Calculated properties

HfNb<sub>2</sub>Zr<sub>3</sub>GeSi<sub>2</sub> (Amm2) was studied in HSE06, where its volume of the conventional unit cell equals 334.1 Å³, its number of atoms in the cell equals 18 and its volume per atom equals 18.56 Å³.
L10 NiPt was studied in PET-OMat-S (machine-learned potential), where its volume of the conventional unit cell (2 atoms) equals 26.63 Å³.
BiInTe<sub>3</sub> (R3m) was studied in HSE06+D3, where its unit cell volume (hexagonal axes, Z = 3) equals 493.6 Å³ and its volume per atom equals 32.91 Å³.
Within r2SCAN, AgAl<sub>7</sub> (C2/m) is found to have a unit cell volume (Z = 2) of 258.4 Å³ and a volume per atom of 16.15 Å³.
Within r2SCAN+D4, Ga<sub>3</sub>AlAs<sub>3</sub>P (Amm2) is found to have a cell volume V of 350.3 Å³ and a number of formula units Z of 2.
orthorhombic perovskite sodium tantalate (Pnma) was studied in PET-OMat-S (machine-learned potential), where its unit cell volume (20 atoms) equals 242.7 Å³.
Pd<sub>6</sub>Ge<sub>2</sub>Si (P-6) was studied in SCAN, where its volume of the unit cell equals 131.7 Å³ and its number of formula units Z equals 1.
Within PBEsol, Al<sub>2</sub>Cu (Pmmm) is found to have a volume of the conventional unit cell of 85.93 Å³, a number of formula units Z of 2 and a volume per atom of 14.32 Å³.
Na<sub>3</sub>Cr<sub>2</sub>SbO<sub>6</sub> (C2/m) was studied in PBE+U, where its volume of the conventional unit cell equals 294.2 Å³ and its number of formula units Z equals 2.
PdAu (P-6m2) was studied in PET-OMat-S (machine-learned potential), where its cell volume V equals 33.28 Å³ and its number of atoms in the cell equals 2.
CsRbPtH<sub>2</sub> (R3m) was studied in HSE06, where its unit cell volume (hexagonal axes) equals 464.0 Å³, its number of formula units Z equals 3 and its volume per atom equals 30.94 Å³.
Mn<sub>3</sub>SnN (P-4m2) was studied in PBE, where its unit cell volume equals 61.08 Å³, its number of atoms in the cell equals 5 and its volume per atom equals 12.22 Å³.